[G0W0 with the Wannier-Mott model (from r2SCAN)] NaSi (C2/c) (remark: with the binding by the Wannier-Mott model): energy of the lowest direct exciton by G0W0 and the Bethe-Salpeter equation = 2.08 eV